hybrid DFT (HSE06) predicts that a pair made of a nitrogen substitutional on carbon and fluorine in an interstitial position in 4H-silicon carbide (remark: shallow levels aren't counted) has a highest stable charge state q_max of 2 e and a most negative stable charge state of 0 e. hybrid DFT (HSE06) predicts that B on Ga's site next to a vacancy of Ga in zinc-blende GaAs (F-43m) (remark: B_Ga–v_Ga can rearrange into a lower defect; shallow levels aren't counted) has a highest stable charge state q_max of 0 e and a most negative stable charge state of -3 e. hybrid DFT (HSE06) gives a pair made of a gallium antisite on the antimony site and a silicon substitutional on antimony in cubic gallium antimonide (remark: shallow levels aren't counted) a highest stable charge state q_max of -1 e and a most negative stable charge state of -3 e. hybrid DFT (HSE06) predicts that Ga on Sn's site next to In on Sn's site in rutile SnO2 (P42/mnm) (remark: the host may rearrange around Ga_Sn–In_Sn(0); shallow levels aren't counted) has a highest stable charge state q_max of 0 e. hybrid DFT (HSE06) gives a pair made of hydrogen in an interstitial position and hydrogen in an interstitial position in h-boron nitride (P6_3/mmc, #194) (remark: H_i–H_i(+2) is lower with its parts further apart; shallow levels aren't counted) a highest stable charge state q_max of 2 e. hybrid DFT (HSE06) predicts that a pair made of a fluorine substitutional on oxygen and a fluorine substitutional on oxygen in corundum (alumina) (remark: shallow levels aren't counted) has a highest stable charge state q_max of 2 e and a most negative stable charge state of -2 e. hybrid DFT (HSE06) gives C on O's site next to Hf on Si's site in alpha-quartz SiO2 (P3221) (remark: C_O–Hf_Si(+4) can rearrange into a lower defect; C_O–Hf_Si(+4) has rearranged away from the named sites; C_O–Hf_Si(+4) may not be converged; the host may rearrange around C_O–Hf_Si(+4); shallow levels aren't counted) a highest stable charge state q_max of 4 e. hybrid DFT (HSE06) predicts that Hf on Al's site next to S on N's site in wurtzite AlN (P63mc) (remark: shallow levels aren't counted) has a highest stable charge state q_max of 2 e and a most negative stable charge state of 0 e.